{"compound": "Y7ScCr8Te8O48", "space_group": "P-1", "method": "r2SCAN+U", "unit cell volume [Å³]": 874.1, "number of formula units Z": 1, "volume per atom [Å³]": 12.14}
{"compound": "CuPdAg4", "space_group": "C2/m", "method": "HISS", "unit cell volume [Å³]": 196.3, "number of atoms in the cell": 12}
{"compound": "rock-salt ZrC", "space_group": "Fm-3m", "method": "AM05", "unit cell volume [Å³]": 101.8, "number of formula units Z": 4, "volume per atom [Å³]": 12.72}
{"compound": "Nb3CoMo4", "space_group": "P4/mmm", "method": "DFT-PBEsol", "unit cell volume (Z = 1) [Å³]": 123.9}